{"compound": "C12H8CoN4O2", "space_group": "P21/c", "method": "r²SCAN+rVV10 shifted to the HSE06 gap", "n∞": 1.84, "electronic dielectric constant": 3.38, "RI at 589 nm": 1.91, "birefringence in the long-wavelength limit": 0.298, "refractive-index anisotropy at 589 nm": 0.327, "Abbe number": 14}
{"compound": "(NH4)2Cd3(SO4)3(OH)2·2H2O", "space_group": "Cmc21", "method": "r²SCAN+rVV10 shifted to the HSE06 gap", "n∞": 1.62, "electronic dielectric constant": 2.61, "RI at 589 nm": 1.63, "birefringence in the long-wavelength limit": 0.012, "refractive-index anisotropy at 589 nm": 0.012, "Abbe number": 69}
{"compound": "CrNpMoO6", "space_group": "P-31c", "method": "r²SCAN+U shifted to the HSE06 gap", "n∞": 2.70, "electronic dielectric constant": 7.31, "RI at 589 nm": 2.92, "birefringence in the long-wavelength limit": 0.237, "refractive-index anisotropy at 589 nm": 0.479, "E_onset (direct absorption, α = 1/μm) [eV]": 1.67}
{"compound": "MgNi2O4", "space_group": "I41/a", "method": "r²SCAN+U shifted to the HSE06 gap", "n∞": 2.41, "electronic dielectric constant": 5.83, "RI at 589 nm": 2.75, "birefringence in the long-wavelength limit": 0.088, "refractive-index anisotropy at 589 nm": 0.016, "E_onset (direct absorption, α = 1/μm) [eV]": 2.41}